First-principles data

- LaPdHTe in P3m1: GGA-PBE magnetic moment per formula unit 0.00 μB